Computed values

strontium indium arsenide (SrInAs) (space group No. 62) was studied in r²SCAN+rVV10, where its CIE 1976 lightness equals 71, its color coordinate a* equals -2, its b* equals -2 and its C* value in CIELAB color space equals 2.
strontium platinum germanide (Sr3Pt8Ge) (space group No. 160) was studied in r2SCAN, where its ρλ figure of merit along the worst transport axis equals 18.8 ×10⁻¹⁶ Ω m².
Within r²SCAN+rVV10, barium bismuth fluoride (Ba4Bi3F4) (space group No. 139) is found to have a smallest principal value of ħω_p of 0.03 eV, an E_p,mid/E_p,max of the three principal plasma energies of 1, a planar-surface α_s of 43 %, a light transmittance τ_v of a layer of thickness 200 nm under daylight illumination of 16 %, a Q_LSP (−ε′/ε″) at 555 nm of 0.00 and a reflectance at 555 nm of 54 %.
Within r²SCAN+U, V2OF5 (space group No. 1) is found to have a mass-specific isochoric heat capacity at 298 K of 0.751 J g⁻¹ K⁻¹.
Within r2SCAN, Ca3AuAl3 (space group C2/m) is found to have an optical dielectric constant (real part, 633 nm) of -7.4 and an absorptive part ε_2 of the complex permittivity for 633 nm light of 14.
Cu2AgAu (space group Cm) was studied in r2SCAN, where its ⟨ε_2^inter⟩ (800–2500 nm) equals 18.
Within HSE06, La4N2Se2S(001) surface (space group No. 12) (terminated by Se over La, from the bulk band edges) is found to have an E_vac − E_VBM of 5.62 eV.
intermetallic Nb4Ni5Sn5 (space group No. 82) was studied in r²SCAN shifted to the HSE06 gap, where its refractive index for 589 nm light polarised normal to the c axis equals 4.96 and its n (E ∥ c, λ = 589 nm) equals 4.06.